{"compound": "monoclinic Pb2CuO2BrCl", "space_group": "Cm", "method": "r2SCAN+rVV10 shifted to the HSE06 gap", "zero-frequency electronic refractive index": 2.31, "electronic dielectric constant": 5.33, "refractive index n (λ = 589 nm)": 2.58, "long-wavelength Δn": 0.056, "birefringence value (Δn) at λ = 589 nm": 0.186, "threshold energy for direct absorption of 1 per micrometer [eV]": 2.27}
{"compound": "cubic ordered Cd0.75Zn0.25Se", "space_group": "P-43m", "system": "vacancy on the Se sublattice (V_Se)", "method": "DD-RSH-CAM", "(2+/0) transition level above the valence band [eV]": 1.35, "(2+/0) transition level below the conduction band [eV]": 0.87}
{"compound": "TiFe4Ni15", "space_group": "P4/mmm", "method": "r²SCAN", "mean atoms-in-molecules (AIM) charge on Ti [e]": 1.45, "mean atoms-in-molecules (AIM) charge on Fe [e]": 0.53, "mean atoms-in-molecules (AIM) charge on Ni [e]": -0.24}
{"compound": "monoclinic K4PdPtS4", "space_group": "Cm", "method": "r2SCAN+D3(BJ)-ATM+SOC", "remark": "doubtful", "electron band mass [mₑ]": 0.99}
{"compound": "V3PtC", "space_group": "Imma", "method": "r²SCAN", "imaginary part of the interband dielectric function at 3 eV": 21, "imaginary part of the interband dielectric function at 5 eV": 10}
{"compound": "InAlWO6", "space_group": "P-31c", "method": "r²SCAN", "electron band mass [mₑ]": 1.03}
{"compound": "tetragonal Zr2PdSb3", "space_group": "P-4m2", "method": "r2SCAN+rVV10, with independent particles", "193 nm k value of the film": 2.22, "Re(ñ) of the film at 193 nm": 1.43}
{"compound": "tetragonal Rh4AuZn5", "space_group": "P4/mmm", "method": "r²SCAN", "hyperbolic window width [eV]": 0.00, "mean imaginary dielectric constant ε₂ due to interband transitions at wavelengths of 800 to 2500 nm": 25}
{"compound": "monoclinic Sr2In2Al", "space_group": "C2/m", "method": "r²SCAN", "remark": "metallic, and in good metals electrons carry most of the heat", "K/μ": 1.52, "longitudinal sound velocity [km/s]": 3.87, "sound velocity vT (shear mode) [km/s]": 2.29, "average speed of sound [km/s]": 2.53, "Debye temp. [K]": 241, "minimum lattice thermal conductivity [W/m·K]": 0.48}
{"compound": "tetragonal Zr4GeSb", "space_group": "P4/mcc", "method": "r²SCAN", "imaginary part of the interband dielectric function at 3 eV": 14, "imaginary part of the interband dielectric function at 5 eV": 10}
{"compound": "Bi2NiRhO8", "space_group": "P2/m", "method": "r2SCAN+U", "N(EF) with SOC [per eV per atom]": 0.15}
{"compound": "monoclinic Tl2CrUSe4", "space_group": "P2/m", "method": "r2SCAN+rVV10", "ΔEf [eV atom⁻¹]": -0.91}
{"compound": "Sc3MnAl3Si2", "space_group": "P-62m", "system": "(10-10) surface, 17.1 Å film", "method": "HSE06", "remark": "not the ground state", "magnetic moment per atom [μB/atom]": 0.32}
{"compound": "ZrCrGe2", "space_group": "Pbam", "system": "no spin", "method": "r²SCAN", "density [g cm⁻³]": 7.58, "cohesive energy Ec [eV atom⁻¹]": 4.65, "DOS at EF [per eV per atom]": 0.509}
{"compound": "monoclinic ordered AlAs0.4Sb0.6", "space_group": "Cm", "method": "OFR2", "hole effective mass (harmonic mean over directions) [mₑ]": 0.223}
{"compound": "Ge2S3", "space_group": "Pnma", "method": "r2SCAN+rVV10 shifted to the HSE06 gap", "computed onset energy in excess of the band gap Eg [eV]": 0.26, "threshold energy for direct absorption of 10 per micrometer [eV]": 2.46, "optical absorption coefficient for vertical transitions at a wavelength of 589 nm [per μm]": 4.6, "theoretical maximum power conversion efficiency of a 0.5 μm thick solar cell from direct absorption [%]": 23.7}
{"compound": "orthorhombic Bi2ZnO5", "space_group": "Pbca", "system": "Zn vacancy (V_Zn) diffusion, ion charge: 2, path: the easiest that leads in all three directions", "method": "r2SCAN on a learned potential's paths", "Em (3D) [eV]": 4.69}
{"compound": "cubic Pd3Ga7 (1 0 0)", "space_group": "Im-3m", "system": "terminated by half a plane of Ga, with PdGa4 beneath", "method": "r²SCAN", "surface relaxation Δz of the outer Ga atoms (relative to the slab center, outward positive) [Å]": -0.26}
{"compound": "monoclinic ordered Mg0.25Cd0.75HfN2", "space_group": "C2", "system": "fixed MgZn3Hf4N8 cell", "method": "WC", "computed direct band gap [eV]": 2.268}
{"compound": "SrPtAs2", "space_group": "Cmcm", "method": "r²SCAN", "elastic modulus c44 [GPa]": 23.4, "elastic modulus c55 [GPa]": 27.4, "elastic modulus c66 [GPa]": 37.6}
{"compound": "monoclinic CaLaN4", "space_group": "C2", "method": "r²SCAN", "La quadrupolar coupling constant CQ (absolute value) [MHz]": 39.1, "highest-frequency La NQR line [MHz]": 8.20}
{"compound": "Rb2Sb2Te3S", "space_group": "P1", "method": "r2SCAN+rVV10", "computed spin-orbit-corrected direct band-gap energy [eV]": 1.35}
{"compound": "monoclinic Sr2CrO5", "space_group": "C2/m", "method": "r2SCAN shifted to the HSE06 gap", "589 nm index of refraction with vibration direction approximately normal to (100)": 2.19, "refractive index along the b axis at 589 nm": 2.22, "index of refraction at 589 nm for light polarized 7° from the c-axis": 2.29}
{"compound": "PNO", "space_group": "I212121", "system": "+2% biaxial strain in the (010) plane", "method": "PBEsol", "strain energy [meV/atom]": 4.783, "⟨σ∥⟩ (tension positive) [GPa]": 3.374}